First-principles data

CdGeN2 in Pna21, N on Cd's site, in equilibrium with the phases into which the crystal would decompose | r2SCAN with HSE06 band edges | formation energy with Fermi level at valence band top (charge +3) 2.66 eV | formation energy with Fermi level at valence band top (charge 0) 5.26 eV | formation energy with Fermi level at valence band top (charge -1) 7.54 eV | formation energy with Fermi level at valence band top (charge -2) 10.26 eV
3C-SiC in F-43m, Sb on Si's site, in the growth that favours it most | r2SCAN with HSE06 band edges (remark: further charges may be stable) | formation energy with Fermi level at valence band top (charge +1) 1.43 eV | formation energy with Fermi level at valence band top (charge 0) 3.61 eV
AgInS5Zn3 in P1, strontium substituting for silver, site 1a at 0.5 0.52 0.6, in the growth that favours it most | r2SCAN with HSE06 band edges (remark: further charges may be stable) | formation energy with Fermi level at valence band top (charge +1) -0.12 eV | formation energy with Fermi level at valence band top (charge -1) 4.87 eV
CaCu2O4 in I4_1/a, missing oxygen atom, in equilibrium with the phases into which the crystal would decompose | r2SCAN with HSE06 band edges (remark: further charges may be stable) | formation energy with Fermi level at valence band top (charge +2) -1.16 eV | formation energy with Fermi level at valence band top (charge +1) -0.44 eV | formation energy with Fermi level at valence band top (charge 0) 1.32 eV
α-Si3N4 in P31c, interstitial Si, in the growth that favours it most | r2SCAN with HSE06 band edges | formation energy with Fermi level at valence band top (charge +3) -0.69 eV | formation energy with Fermi level at valence band top (charge +1) 2.60 eV | formation energy with Fermi level at valence band top (charge 0) 6.25 eV | formation energy with Fermi level at valence band top (charge -1) 10.41 eV
As3Ga5S3 in Pmm2, missing arsenic atom, site 1c at 0.5 0 0.26, in the growth that favours it most | r2SCAN with HSE06 band edges (remark: further charges may be stable) | formation energy with Fermi level at valence band top (charge +3) 2.60 eV | formation energy with Fermi level at valence band top (charge +2) 2.60 eV | formation energy with Fermi level at valence band top (charge +1) 2.10 eV | formation energy with Fermi level at valence band top (charge 0) 2.95 eV | formation energy with Fermi level at valence band top (charge -1) 3.42 eV | formation energy with Fermi level at valence band top (charge -2) 5.12 eV
Mo2O9Zn3 in P2_1/m, chromium substituting for zinc, site 2a at 0 0 0, in the growth that favours it most | r2SCAN with HSE06 band edges (remark: further charges may be stable) | formation energy with Fermi level at valence band top (charge +2) -2.75 eV | formation energy with Fermi level at valence band top (charge +1) -2.14 eV | formation energy with Fermi level at valence band top (charge 0) 1.31 eV
T2-Al2C2Mg in P-3m1, beryllium substituting for aluminum, in the growth that favours it most | r2SCAN with HSE06 band edges | formation energy with Fermi level at valence band top (charge 0) 1.72 eV | formation energy with Fermi level at valence band top (charge -1) 1.74 eV
S4SnSr2 in Ama2, manganese substituting for tin, in the growth that favours it most | r2SCAN+rVV10 with HSE06 band edges (remark: further charges may be stable) | formation energy with Fermi level at valence band top (charge -1) 3.01 eV | formation energy with Fermi level at valence band top (charge -2) 5.11 eV | formation energy with Fermi level at valence band top (charge -3) 9.16 eV
Ag2BGaS4 in I-4, missing boron atom, in the growth that favours it most | r2SCAN with HSE06 band edges | formation energy with Fermi level at valence band top (charge +3) 2.30 eV | formation energy with Fermi level at valence band top (charge +2) 1.74 eV | formation energy with Fermi level at valence band top (charge +1) 1.90 eV | formation energy with Fermi level at valence band top (charge -1) 3.29 eV | formation energy with Fermi level at valence band top (charge -3) 6.05 eV
scheelite-type CaMoO4 in I41/a, O vacancy, in the growth that favours it most | r2SCAN with HSE06 band edges (remark: further charges may be stable) | formation energy with Fermi level at valence band top (charge +2) -3.98 eV | formation energy with Fermi level at valence band top (charge +1) -1.60 eV | formation energy with Fermi level at valence band top (charge 0) 2.08 eV
O12Tm6U in R-3, hydrogen interstitial, in the growth that favours it most | r2SCAN with HSE06 band edges (remark: further charges may be stable) | formation energy with Fermi level at valence band top (charge +1) -1.78 eV | formation energy with Fermi level at valence band top (charge 0) 0.90 eV | formation energy with Fermi level at valence band top (charge -1) 4.83 eV